[PBE] MnFeCo₃Pd₃ [No. 99]: cell volume V = 106.1 Å³, number of atoms in the cell = 8
[PBEsol] Pt₂CuAl₃ [No. 65]: volume of the conventional unit cell = 166.4 Å³, number of atoms in the cell = 12